First-principles data

According to r²SCAN+rVV10, C5H9N2NaO6 (No. 2) has a Cv (T = 50 K) of 60 J/(mol K), a Cv (T = 100 K) of 122 J/(mol K), a Cv (T = 200 K) of 202 J/(mol K), a Cv (T = 298 K) of 264 J/(mol K), a Cv (T = 600 K) of 386 J/(mol K) and a Cv (T = 1000 K) of 460 J/(mol K). According to r2SCAN, Ni2In-type MnPtGa has a Cv (T = 50 K) of 27.6 J/(mol K), a Cv (T = 100 K) of 52.5 J/(mol K), a Cv (T = 200 K) of 67.5 J/(mol K), a Cv (T = 298 K) of 71.4 J/(mol K), a Cv (T = 600 K) of 74.1 J/(mol K) and a Cv (T = 1000 K) of 74.4 J/(mol K). According to r²SCAN+U, CaVF5 (No. 15) has a Cv (T = 50 K) of 28.7 J/(mol K), a Cv (T = 100 K) of 72.1 J/(mol K), a Cv (T = 200 K) of 123.2 J/(mol K), a Cv (T = 298 K) of 145.6 J/(mol K), a Cv (T = 600 K) of 165.9 J/(mol K) and a Cv (T = 1000 K) of 171.5 J/(mol K). At the r2SCAN level, CsCr5S8 (No. 12) shows a Cv (T = 50 K) of 53 J/(mol K), a Cv (T = 100 K) of 154 J/(mol K), a Cv (T = 200 K) of 270 J/(mol K), a Cv (T = 298 K) of 309 J/(mol K), a Cv (T = 600 K) of 339 J/(mol K) and a Cv (T = 1000 K) of 346 J/(mol K).